Calculated properties

Calculations on Mg5Ag (R32) with DFT (r2SCAN) yield a total spin moment of 0.00 μB per formula unit.

With PBE+U, we obtain for lithium ruthenium cobalt oxide (Li3RuCo2O6) (C2/m, No. 12) a total spin moment of 0.00 μB per formula unit.

With r²SCAN+U, we obtain for MgV5O10 (P1) a total spin moment of 7.00 μB per formula unit.

Calculations on MnCu2Al Heusler alloy (Fm-3m, No. 225) with TPSS yield a total spin moment of 3.52 μB per formula unit.